Crystal & Space group & Theory & Remark & Result \\
\hline
intermetallic TaIrTiAl & F-43m & PBEsol & not the ground state & lowest zone-centre optic mode frequency (negative when imaginary) 125.2 cm-1 \\
intermetallic Na₈CaPd & Cmcm & r2SCAN & - & crystal density 1.58 g/cm^3; energy above the convex hull of competing phases 14 meV atom⁻¹; E_coh 1.60 eV per atom; density of states at the Fermi energy 0.42 per eV per atom \\